First-principles data

## MgSnAsP (I2_12_12_1, orthorhombic), Ge_As
the study of a defect (r²SCAN+rVV10, against HSE06's band edges) results
defect formation energy (DFE) with E_F at the center of the band gap, under defect-favoring growth conditions: 1.45 eV

## CaB2N2H10 (C2)
r²SCAN+rVV10 results
bulk-to-shear modulus ratio: 2.35
longitudinal sound velocity: 4.95 km/s
transverse sound velocity: 2.58 km/s
Debye-averaged speed of sound: 2.89 km/s
T_D: 430 K
theoretical minimum κ_L: 1.4 W/(m·K)

## FeCoSi (Pnma, orthorhombic), -1.2% biaxial strain in the (010) plane
HSE results
net magnetization: 1.22 Bohr magnetons per atom

## CaMg2As2 (P-3m1, trigonal)
r²SCAN+rVV10 results
net magnetization: 0.00 Bohr magnetons per atom